{"formula": "baddeleyite-type HfO₂", "case": "Sc on the Hf site adjacent to Sr on the Hf site", "xc": "r²SCAN", "remark": "the host may rearrange around Sc_Hf–Sr_Hf(-1)", "(−/3−) thermodynamic transition level above the valence band edge [eV]": 0.86}
{"formula": "perovskite CaZrS₃", "sg": "Pnma, no. 62", "case": "vacancy on the S sublattice, site 4c at 0.46 0.25 0.63", "xc": "DD-RSH-CAM", "remark": "further charges may be stable", "(2+/+) thermodynamic transition level above the valence band edge [eV]": 2.21, "(2+/+) thermodynamic transition level below the conduction band edge [eV]": 0.01, "(+/0) thermodynamic transition level above the valence band edge [eV]": 2.22, "(+/0) thermodynamic transition level below the conduction band edge [eV]": 0.00}
{"formula": "rutile SnO₂", "sg": "P4₂/mnm, no. 136", "case": "In on the Sn site adjacent to N on the O site", "xc": "PBE0", "remark": "at or just beyond a band edge in HSE06", "(−/2−) thermodynamic transition level above the valence band edge [eV]": 3.55, "(−/2−) thermodynamic transition level below the conduction band edge [eV]": 0.01}
{"formula": "cubic RuSe₂", "case": "vacancy on the Ru sublattice", "xc": "HSE06", "remark": "further charges may be stable", "(0/−) thermodynamic transition level above the valence band edge [eV]": 0.70, "(0/−) thermodynamic transition level below the conduction band edge [eV]": 0.56, "(−/2−) thermodynamic transition level above the valence band edge [eV]": 0.95, "(−/2−) thermodynamic transition level below the conduction band edge [eV]": 0.31}